Simulation summary

[DFT (r2SCAN)] Cu2AgI4 (P-42m, No. 111), under biaxial strain of -2.4% in the (001) plane: frequency of the lowest Γ-point optical mode (negative values denote imaginary frequencies) = 40.29 cm-1
[r²SCAN+D4] ordered In0.25Ga0.75Se (P2/m, No. 10): directional harmonic mean hole mass ⟨1/mh*⟩⁻¹ = 0.330 m_0
[r²SCAN+rVV10] P4mm BaTiO3(110) on Cmm2 V2MoO8(010): shortest nearest-neighbour distance across the interface = 1.77 Å, interface dipole = -1.45 eV
[DFT (LDA)] PdCo (Pmma, No. 51), under biaxial strain of -3% in the (001) plane: volume per atom = 12.0 Å3/atom
[hybrid DFT (HSE06)] BaLi2SiO4 (I-42m, No. 121): calculated Eg = 6.41 eV
[r²SCAN+rVV10] Tl4TeBr2 (I-42d): principal EFG component Vzz at the Tl site = -11.8 ×10²¹ V/m², η of the EFG at Tl = 0.61, principal EFG component Vzz at the Te site = -2.09 ×10²¹ V/m², η of the EFG at Te = 0.00, principal EFG component Vzz at the Br site = 1.59 ×10²¹ V/m², η of the EFG at Br = 0.40
[DFT (r2SCAN)] Sc3LaS6 (P21/m, No. 11), temperature: 600 K: a-axis phonon thermal conductivity κph = 1.1 W/m·K, b-direction phonon thermal conductivity kph = 2.3 W/m·K, c-axis lattice thermal conductivity = 1.6 W/m·K
[DFT (r2SCAN)] Sn2Rh2La (I4/mmm, No. 139): DOS at EF = 0.61 per eV per atom